Calculated properties

1. amorphous Ge31Te50Se19: r2SCAN+rVV10 (remark: a learned potential made the glass) density 5.09 g/cm³
2. amorphous Fe61B33Ta6: r2SCAN meta-GGA (remark: a learned potential made the glass) density 8.080 g/cm³, formation energy -0.055 eV/atom
3. In8N3As4Sb (space group P3m1): r2SCAN meta-GGA density 5.980 g/cm³, mean distance to the nearest neighbour 2.389 Å, lattice constant a 4.048 Å, lattice constant c 27.05 Å
4. Sn4SSe7 (space group P3m1): r2SCAN+D3(BJ) density 5.669 g/cm³, mean distance to the nearest neighbour 2.690 Å, lattice constant a 3.804 Å, lattice constant c 24.77 Å, mean distance from the Sn site to its 6 nearest neighbours 2.694 Å